{"compound": "La3YMg4", "space_group": "P4/mmm, no. 123", "method": "r2SCAN meta-GGA", "ε2 at 3 eV excluding the intraband (Drude) term": 9.6, "ε2 at 5 eV excluding the intraband (Drude) term": 4.4}
{"compound": "orthorhombic ScRuSi", "method": "r2SCAN meta-GGA", "ε2 at 0.5 eV excluding the intraband (Drude) term": 47, "ε2 at 0.75 eV excluding the intraband (Drude) term": 28, "ε2 at 1 eV excluding the intraband (Drude) term": 22, "ε2 at 1.25 eV excluding the intraband (Drude) term": 25, "ε2 at 1.5 eV excluding the intraband (Drude) term": 18, "ε2 at 2 eV excluding the intraband (Drude) term": 19}
{"compound": "YNi5Ga7", "space_group": "Imm2, no. 44", "method": "r2SCAN meta-GGA", "ε2 at 0.5 eV excluding the intraband (Drude) term": 94, "ε2 at 0.75 eV excluding the intraband (Drude) term": 62, "ε2 at 1 eV excluding the intraband (Drude) term": 46, "ε2 at 1.25 eV excluding the intraband (Drude) term": 33, "ε2 at 1.5 eV excluding the intraband (Drude) term": 24, "ε2 at 2 eV excluding the intraband (Drude) term": 15}
{"compound": "La3GeS2", "space_group": "P-3m1, no. 164", "method": "r2SCAN+rVV10", "ε2 at 3 eV excluding the intraband (Drude) term": 5.9, "ε2 at 5 eV excluding the intraband (Drude) term": 5.8}
{"compound": "LaPtAuSn2", "space_group": "P4/nmm, no. 129", "method": "r2SCAN meta-GGA", "ε2 at 3 eV excluding the intraband (Drude) term": 12, "ε2 at 5 eV excluding the intraband (Drude) term": 7.0}
{"compound": "Y2Rh5Ga4", "space_group": "Fmmm", "method": "r2SCAN meta-GGA", "ε2 at 0.5 eV excluding the intraband (Drude) term": 107, "ε2 at 0.75 eV excluding the intraband (Drude) term": 68, "ε2 at 1 eV excluding the intraband (Drude) term": 36, "ε2 at 1.25 eV excluding the intraband (Drude) term": 28, "ε2 at 1.5 eV excluding the intraband (Drude) term": 20, "ε2 at 2 eV excluding the intraband (Drude) term": 17}
{"compound": "Sc2Sb", "space_group": "I4/mmm, no. 139", "method": "r2SCAN meta-GGA", "ε2 at 0.5 eV excluding the intraband (Drude) term": 27, "ε2 at 0.75 eV excluding the intraband (Drude) term": 22, "ε2 at 1 eV excluding the intraband (Drude) term": 16, "ε2 at 1.25 eV excluding the intraband (Drude) term": 15, "ε2 at 1.5 eV excluding the intraband (Drude) term": 11, "ε2 at 2 eV excluding the intraband (Drude) term": 8.0}
{"compound": "GaAl2", "space_group": "Fddd, no. 70", "method": "r2SCAN meta-GGA", "ε2 at 0.5 eV excluding the intraband (Drude) term": 170, "ε2 at 0.75 eV excluding the intraband (Drude) term": 110, "ε2 at 1 eV excluding the intraband (Drude) term": 65, "ε2 at 1.25 eV excluding the intraband (Drude) term": 69, "ε2 at 1.5 eV excluding the intraband (Drude) term": 49, "ε2 at 2 eV excluding the intraband (Drude) term": 22}
{"compound": "La2Pd6BAs", "space_group": "R-3m, no. 166", "method": "r2SCAN meta-GGA", "ε2 at 0.5 eV excluding the intraband (Drude) term": 53, "ε2 at 0.75 eV excluding the intraband (Drude) term": 28, "ε2 at 1 eV excluding the intraband (Drude) term": 30, "ε2 at 1.25 eV excluding the intraband (Drude) term": 25, "ε2 at 1.5 eV excluding the intraband (Drude) term": 18, "ε2 at 2 eV excluding the intraband (Drude) term": 18}
{"compound": "CaZrNi2", "space_group": "P4/mmm", "method": "r2SCAN meta-GGA", "ε2 at 3 eV excluding the intraband (Drude) term": 8.9, "ε2 at 5 eV excluding the intraband (Drude) term": 9.7}
{"compound": "Sr3Pd4Zn4", "space_group": "Immm, no. 71", "method": "r2SCAN meta-GGA", "ε2 at 3 eV excluding the intraband (Drude) term": 7.1, "ε2 at 5 eV excluding the intraband (Drude) term": 2.8}
{"compound": "MgIn2Bi", "space_group": "P4/mmm, no. 123", "method": "r2SCAN+rVV10", "ε2 at 3 eV excluding the intraband (Drude) term": 13, "ε2 at 5 eV excluding the intraband (Drude) term": 2.4}
{"compound": "Sr2CuSn3", "space_group": "Fmmm", "method": "r2SCAN meta-GGA", "ε2 at 3 eV excluding the intraband (Drude) term": 12, "ε2 at 5 eV excluding the intraband (Drude) term": 5.1}
{"compound": "Zr2OsSi2", "space_group": "P4/mbm, no. 127", "method": "r2SCAN meta-GGA", "ε2 at 3 eV excluding the intraband (Drude) term": 17, "ε2 at 5 eV excluding the intraband (Drude) term": 10}
{"compound": "Rb4Au7Sn2", "space_group": "R-3m, no. 166", "method": "r2SCAN meta-GGA", "ε2 at 0.5 eV excluding the intraband (Drude) term": 22, "ε2 at 0.75 eV excluding the intraband (Drude) term": 12, "ε2 at 1 eV excluding the intraband (Drude) term": 8.8, "ε2 at 1.25 eV excluding the intraband (Drude) term": 10, "ε2 at 1.5 eV excluding the intraband (Drude) term": 11, "ε2 at 2 eV excluding the intraband (Drude) term": 8.3}
{"compound": "Ca2YRh9", "space_group": "R-3m, no. 166", "method": "r2SCAN meta-GGA", "ε2 at 0.5 eV excluding the intraband (Drude) term": 132, "ε2 at 0.75 eV excluding the intraband (Drude) term": 70, "ε2 at 1 eV excluding the intraband (Drude) term": 56, "ε2 at 1.25 eV excluding the intraband (Drude) term": 44, "ε2 at 1.5 eV excluding the intraband (Drude) term": 36, "ε2 at 2 eV excluding the intraband (Drude) term": 26}
{"compound": "AgAu6Al2", "space_group": "Amm2, no. 38", "method": "r2SCAN meta-GGA", "ε2 at 3 eV excluding the intraband (Drude) term": 7.0, "ε2 at 5 eV excluding the intraband (Drude) term": 4.4}
{"compound": "Ca2Ag2Ga", "space_group": "Immm, no. 71", "method": "r2SCAN meta-GGA", "ε2 at 0.5 eV excluding the intraband (Drude) term": 34, "ε2 at 0.75 eV excluding the intraband (Drude) term": 72, "ε2 at 1 eV excluding the intraband (Drude) term": 46, "ε2 at 1.25 eV excluding the intraband (Drude) term": 25, "ε2 at 1.5 eV excluding the intraband (Drude) term": 24, "ε2 at 2 eV excluding the intraband (Drude) term": 9.8}
{"compound": "Ca2Ag2Au", "space_group": "C2/m", "method": "r2SCAN meta-GGA", "ε2 at 0.5 eV excluding the intraband (Drude) term": 71, "ε2 at 0.75 eV excluding the intraband (Drude) term": 42, "ε2 at 1 eV excluding the intraband (Drude) term": 31, "ε2 at 1.25 eV excluding the intraband (Drude) term": 24, "ε2 at 1.5 eV excluding the intraband (Drude) term": 16, "ε2 at 2 eV excluding the intraband (Drude) term": 12}
{"compound": "Au2In2Bi", "space_group": "Cmc21, no. 36", "method": "r2SCAN meta-GGA", "ε2 at 0.5 eV excluding the intraband (Drude) term": 141, "ε2 at 0.75 eV excluding the intraband (Drude) term": 91, "ε2 at 1 eV excluding the intraband (Drude) term": 86, "ε2 at 1.25 eV excluding the intraband (Drude) term": 63, "ε2 at 1.5 eV excluding the intraband (Drude) term": 44, "ε2 at 2 eV excluding the intraband (Drude) term": 25}
{"compound": "Hf3TaGa2", "space_group": "Fmm2, no. 42", "method": "r2SCAN meta-GGA", "ε2 at 0.5 eV excluding the intraband (Drude) term": 52, "ε2 at 0.75 eV excluding the intraband (Drude) term": 35, "ε2 at 1 eV excluding the intraband (Drude) term": 27, "ε2 at 1.25 eV excluding the intraband (Drude) term": 23, "ε2 at 1.5 eV excluding the intraband (Drude) term": 18, "ε2 at 2 eV excluding the intraband (Drude) term": 16}
{"compound": "HfZr2Sn4Sb2", "space_group": "C2, no. 5", "method": "r2SCAN meta-GGA", "ε2 at 3 eV excluding the intraband (Drude) term": 18, "ε2 at 5 eV excluding the intraband (Drude) term": 14}
{"compound": "BaIrSn3", "space_group": "I4mm, no. 107", "method": "r2SCAN meta-GGA", "ε2 at 0.5 eV excluding the intraband (Drude) term": 44, "ε2 at 0.75 eV excluding the intraband (Drude) term": 30, "ε2 at 1 eV excluding the intraband (Drude) term": 39, "ε2 at 1.25 eV excluding the intraband (Drude) term": 44, "ε2 at 1.5 eV excluding the intraband (Drude) term": 23, "ε2 at 2 eV excluding the intraband (Drude) term": 16}
{"compound": "CaPd3Zn2", "space_group": "P6/mmm, no. 191", "method": "r2SCAN meta-GGA", "ε2 at 3 eV excluding the intraband (Drude) term": 6.5, "ε2 at 5 eV excluding the intraband (Drude) term": 4.4}
{"compound": "LaIn3", "space_group": "Pm-3m", "method": "r2SCAN meta-GGA", "ε2 at 0.5 eV excluding the intraband (Drude) term": 42, "ε2 at 0.75 eV excluding the intraband (Drude) term": 22, "ε2 at 1 eV excluding the intraband (Drude) term": 44, "ε2 at 1.25 eV excluding the intraband (Drude) term": 42, "ε2 at 1.5 eV excluding the intraband (Drude) term": 39, "ε2 at 2 eV excluding the intraband (Drude) term": 22}
{"compound": "YTi2Pt2", "space_group": "I4/mmm, no. 139", "method": "r2SCAN meta-GGA", "ε2 at 0.5 eV excluding the intraband (Drude) term": 29, "ε2 at 0.75 eV excluding the intraband (Drude) term": 32, "ε2 at 1 eV excluding the intraband (Drude) term": 24, "ε2 at 1.25 eV excluding the intraband (Drude) term": 23, "ε2 at 1.5 eV excluding the intraband (Drude) term": 19, "ε2 at 2 eV excluding the intraband (Drude) term": 20}
{"compound": "Ca2Ru2BP2", "space_group": "C2/m", "method": "r2SCAN meta-GGA", "ε2 at 3 eV excluding the intraband (Drude) term": 9.5, "ε2 at 5 eV excluding the intraband (Drude) term": 7.2}
{"compound": "Ca2Au9Ga3", "space_group": "C222", "method": "r2SCAN meta-GGA", "ε2 at 3 eV excluding the intraband (Drude) term": 7.9, "ε2 at 5 eV excluding the intraband (Drude) term": 5.5}
{"compound": "Ca2AgZn4Si3", "space_group": "P-4m2, no. 115", "method": "r2SCAN meta-GGA", "ε2 at 0.5 eV excluding the intraband (Drude) term": 19, "ε2 at 0.75 eV excluding the intraband (Drude) term": 13, "ε2 at 1 eV excluding the intraband (Drude) term": 18, "ε2 at 1.25 eV excluding the intraband (Drude) term": 16, "ε2 at 1.5 eV excluding the intraband (Drude) term": 14, "ε2 at 2 eV excluding the intraband (Drude) term": 14}
{"compound": "Zr3Ag2Ga4", "space_group": "C2/m, no. 12", "method": "r2SCAN meta-GGA", "ε2 at 0.5 eV excluding the intraband (Drude) term": 36, "ε2 at 0.75 eV excluding the intraband (Drude) term": 28, "ε2 at 1 eV excluding the intraband (Drude) term": 26, "ε2 at 1.25 eV excluding the intraband (Drude) term": 25, "ε2 at 1.5 eV excluding the intraband (Drude) term": 23, "ε2 at 2 eV excluding the intraband (Drude) term": 18}
{"compound": "MgPdPt2B", "space_group": "P4/mmm, no. 123", "method": "r2SCAN meta-GGA", "ε2 at 0.5 eV excluding the intraband (Drude) term": 36, "ε2 at 0.75 eV excluding the intraband (Drude) term": 21, "ε2 at 1 eV excluding the intraband (Drude) term": 16, "ε2 at 1.25 eV excluding the intraband (Drude) term": 17, "ε2 at 1.5 eV excluding the intraband (Drude) term": 23, "ε2 at 2 eV excluding the intraband (Drude) term": 27}
{"compound": "Sr4LaIn5", "space_group": "P4/mmm, no. 123", "method": "r2SCAN meta-GGA", "ε2 at 0.5 eV excluding the intraband (Drude) term": 48, "ε2 at 0.75 eV excluding the intraband (Drude) term": 23, "ε2 at 1 eV excluding the intraband (Drude) term": 21, "ε2 at 1.25 eV excluding the intraband (Drude) term": 20, "ε2 at 1.5 eV excluding the intraband (Drude) term": 21, "ε2 at 2 eV excluding the intraband (Drude) term": 14}